V2B [I4/mcm] | DFT-LDA | conventional cell volume: 120.7 Å³ | number of formula units Z: 4 | volume per atom: 10.06 Å³
NiAu5Pd2 [C222] | HISS | volume of the conventional unit cell: 256.3 Å³ | number of atoms in the cell: 16
BiNbO4 [Cmmm] | SevenNet-l3i5 (machine-learned potential) | volume of the unit cell (12 atoms): 175.1 Å³ | volume per atom: 14.59 Å³
Sr2Ag [Pnnm] | HSE06 hybrid DFT | unit cell volume (Z = 2): 270.0 Å³
TiAu2 [I4/mmm] | optB86b-vdW | volume of the conventional unit cell: 100.8 Å³ | number of atoms in the cell: 6
PtS [P42/mmc] | GGA-PBEsol | unit-cell volume (Z = 2): 73.27 Å³
InAs [I4/m] | r2SCAN meta-GGA | volume of the unit cell: 377.3 Å³ | number of formula units Z: 8
1:2 ordered perovskite Ba3MgTa2O9 | LAK | volume of the conventional unit cell: 210.0 Å³ | number of atoms in the cell: 15 | volume per atom: 14.00 Å³
KInIBr2 [P1] | PET-OMAD-S+D3(BJ) (machine-learned potential) | cell volume: 350.5 Å³ | number of formula units Z: 2 | volume per atom: 35.05 Å³
Sc2MgS4 [R3m] | SevenNet-l3i5 (machine-learned potential) | volume of the unit cell (hexagonal axes): 479.8 Å³ | number of formula units Z: 3
InAl4P3As2 [I-4m2] | DFT-LDA | cell volume V: 436.4 Å³ | number of formula units Z: 2
TaSn [I4/mmm] | rev-vdW-DF2 | cell volume (Z = 4): 186.8 Å³
SrCuIn5 [C2/c] | r2SCAN meta-GGA | unit-cell volume: 2869 Å³ | number of formula units Z: 16 | volume per atom: 25.62 Å³
V3Mn2Ga2 [R-3m] | r2SCAN meta-GGA | unit cell volume (hexagonal axes): 284.3 Å³ | number of formula units Z: 3
Ru2Ge3 [P-4c2] | BEEF-vdW | volume of the unit cell: 316.2 Å³ | number of atoms in the cell: 20 | volume per atom: 15.81 Å³
La4PSeS2 [P2/m] | r²SCAN+rVV10 | unit cell volume (Z = 1): 212.3 Å³
BaY2FeO5 [P4/mbm] | PBE+U | unit cell volume: 253.4 Å³ | number of atoms in the cell: 18
Na2Cd3SnO6 [P3112] | r2SCAN meta-GGA | unit-cell volume (36 atoms): 454.7 Å³ | volume per atom: 12.63 Å³
BaIn2TeSe3 [C2] | rev-vdW-DF2 | conventional cell volume (14 atoms): 472.8 Å³ | volume per atom: 33.77 Å³
PbTe [P63/mmc] | PET-OMAD-S (machine-learned potential) | unit cell volume (Z = 2): 135.9 Å³
Ta2O5 [Cmmm] | PET-OMAD-S (machine-learned potential) | volume of the unit cell: 192.9 Å³ | number of formula units Z: 2
Tb2MgNi2 [P4/mbm] | r2SCAN meta-GGA | unit cell volume (10 atoms): 200.6 Å³ | volume per atom: 20.06 Å³
W5Ag3 [C2/m] | GGA-PBEsol | conventional cell volume: 256.3 Å³ | number of atoms in the cell: 16
NaZnP [P63/mmc] | SCAN | unit cell volume: 117.9 Å³ | number of atoms in the cell: 6